{"compound": "PtSTe on WS2", "method": "r²SCAN+rVV10", "interlayer adhesion energy [meV/Å^2]": 16.15, "interlayer distance d [Å]": 3.625, "interfacial dipole step ΔV [eV]": -0.097}